Simulation summary

At the r²SCAN level, DyAlCO (space group P63mc) shows a unit-cell volume of 106.9 Å³, a number of atoms in the cell of 8 and a volume per atom of 13.36 Å³. According to HSE06, rhombohedral SrCu4P2 (space group R-3m) has a unit cell volume (hexagonal axes, 21 atoms) of 335.3 Å³. At the B3LYP level, rhombohedral CrBr3 (chromium tribromide) (space group R-3) (remark: it relaxed far from the starting structure) shows a cell volume V (hexagonal axes, Z = 6) of 1144 Å³ and a volume per atom of 47.65 Å³. According to GFN1-xTB (tight binding), orthorhombic Al5P2As3 (space group Imm2) has a cell volume of 429.6 Å³, a number of formula units Z of 2 and a volume per atom of 21.48 Å³. According to MACE-MPA-0 (machine-learned potential), monoclinic ordered EuS0.25Te0.75 (space group C2/m) has a volume of the conventional unit cell of 516.6 Å³ and a number of atoms in the cell of 16. According to MACE-MPA-0 (machine-learned potential), tetragonal WGa (space group I4_1/amd) has a unit cell volume of 244.0 Å³ and a number of formula units Z of 8. At the PBEsol level, tetragonal ScHf4Cu (space group P4/mmm) shows a unit cell volume (Z = 1) of 120.5 Å³. At the PET-OMat-S (machine-learned potential) level, Pt (platinum) shows a conventional cell volume of 62.51 Å³, a number of atoms in the cell of 4 and a volume per atom of 15.63 Å³. At the r2SCAN+SOC level, InAl3P3As (space group Pm) shows a unit-cell volume of 178.5 Å³, a number of atoms in the cell of 8 and a volume per atom of 22.31 Å³. According to PBEsol, rhombohedral InGa2AlSb4 (space group R3m) has a cell volume V (hexagonal axes) of 725.1 Å³ and a number of atoms in the cell of 24. According to PBEsol, HfPt2 (space group Cmcm) has a unit cell volume (Z = 4) of 200.6 Å³. According to r²SCAN, Ti3MnC4 (space group Cmmm) has a conventional cell volume of 156.2 Å³ and a number of formula units Z of 2. According to r2SCAN+SOC, orthorhombic Ir2In2B (space group Immm) has a unit cell volume of 159.3 Å³ and a number of formula units Z of 2. At the PET-MAD-S 1.6 (machine-learned potential) level, InGa2Sc3N6 (space group Amm2) shows a volume of the unit cell (24 atoms) of 306.6 Å³ and a volume per atom of 12.78 Å³. At the r²SCAN level, orthorhombic Mg2SbN (space group Cmcm) shows a volume of the conventional unit cell of 284.0 Å³ and a number of formula units Z of 4. At the PET-MAD-S 1.6+D3(BJ) (machine-learned potential) level, monoclinic NaAlP2Se6 (space group C2) shows a volume of the unit cell (20 atoms) of 480.1 Å³ and a volume per atom of 24.00 Å³. At the r2SCAN+rVV10 level, tetragonal Bi2OSe2 (space group P4/nmm) shows a unit cell volume (10 atoms) of 239.3 Å³. At the MACE-MPA-0 (machine-learned potential) level, tetragonal CdIn2SiO6 (space group I4/m) shows a volume of the conventional unit cell of 236.1 Å³ and a number of formula units Z of 2. At the PBEsol level, LiH (space group Fm-3m) shows a cell volume V of 63.05 Å³ and a number of formula units Z of 4. According to r²SCAN, orthorhombic SrCaY4Ag4Au2 (space group Imm2) has a unit cell volume (24 atoms) of 588.5 Å³. According to PBEsol, Al3N2As (space group Cm) has a conventional cell volume (Z = 4) of 332.7 Å³. At the r²SCAN level, Zr2SbP (space group P63/mmc) shows a unit cell volume of 170.4 Å³, a number of atoms in the cell of 8 and a volume per atom of 21.30 Å³. At the HSE06 level, orthorhombic Sc2HfC2 (space group Immm) shows a unit cell volume of 153.0 Å³, a number of atoms in the cell of 10 and a volume per atom of 15.30 Å³. At the r2SCAN+rVV10 level, monoclinic PtGa2Se4 (space group P2/m) shows a unit cell volume (7 atoms) of 164.9 Å³.